Computed values

Cs3InBr4 (I4/mmm)
functional: r2SCAN
unit cell volume: 733.6 Å³
number of formula units Z: 2